Simulation summary

compound & symmetry & system & method & calculated bandgap [eV] \\
\hline
CuBiS (copper bismuth sulfide) & P1 & - & TM & 0.00 \\
CuSb$_{2}$Xe$_{4}$F$_{20}$ & I-4 & - & r2SCAN+rVV10 & 1.45 \\
intermetallic YNbPt$_{2}$Sn$_{2}$ & Pmn2$_{1}$ & - & hybrid DFT (HSE06) & 0.97 \\
intermetallic Ti$_{5}$Ga & Cmmm & - & r2SCAN+SOC & 0.00 \\
TiVGe (titanium vanadium germanide) & I4/mmm & - & PBEsol+DMFT & 0.00 \\
ordered ZnAl$_{1.5}$In$_{0.5}$SiN$_{4}$ & C2 & - & DD-r2SCANH & 4.66 \\
Ga3Al2Bi4Sb & P1 & - & DFT (LDA) & 0.00 \\
Mg2CdZnSe4 & Cm & +1.6% biaxial strain in the (001) plane & DFT (r2SCAN) & 2.10 \\